[DFT (r2SCAN)] NaLiHgTe2 (No. 12): bandgap (r2SCAN, SOC not included) = 0.88 eV
[DFT (r2SCAN)] Fr2RbTaTe4 (No. 121): bandgap (r2SCAN, SOC not included) = 1.72 eV
[DFT (r2SCAN)] NaLi2AlH6 (R3): bandgap (r2SCAN, SOC not included) = 4.24 eV
[DFT (r2SCAN)] LuSeF (No. 62): bandgap (r2SCAN, SOC not included) = 3.34 eV
[DFT (r2SCAN)] C16H17NO2S (P21): bandgap (r2SCAN, SOC not included) = 4.06 eV
[DFT (r2SCAN)] C14H12BrNO2 (No. 7): bandgap (r2SCAN, SOC not included) = 2.20 eV
[DFT (r2SCAN)] C6H4N2O10Zn (No. 15): bandgap (r2SCAN, SOC not included) = 2.23 eV
[DFT (r2SCAN)] Tl3AlCl6 (Cmc21): bandgap (r2SCAN, SOC not included) = 3.85 eV